DFT results

Within r2SCAN+U, BiFe2ScO6 (R3) is found to have an isochoric heat capacity (50 K) of 28 J/(mol K), an isochoric heat capacity (100 K) of 80 J/(mol K), an isochoric heat capacity (200 K) of 161 J/(mol K), an isochoric heat capacity (298 K) of 200 J/(mol K), an isochoric heat capacity (600 K) of 235 J/(mol K) and an isochoric heat capacity (1000 K) of 244 J/(mol K).
Within DFT (r2SCAN), WN2 (Fd-3m) is found to have an isochoric heat capacity (50 K) of 12.0 J/(mol K), an isochoric heat capacity (100 K) of 26.7 J/(mol K), an isochoric heat capacity (200 K) of 46.2 J/(mol K), an isochoric heat capacity (298 K) of 55.2 J/(mol K), an isochoric heat capacity (600 K) of 67.2 J/(mol K) and an isochoric heat capacity (1000 K) of 71.7 J/(mol K).